| Compound | Symmetry | System | Method | Remark | Density of states within about 0.4 eV of the Fermi level [states/eV per atom] |
|---|---|---|---|---|---|
| HfZr2MoC4 | R3m | neutral Zr-on-Hf antisite, 32-atom cell | r2SCAN+SOC | doubtful: the cells may differ in a second way, such as a distortion that only some of them made, so their differences needn't come from the stated change | 0.242 |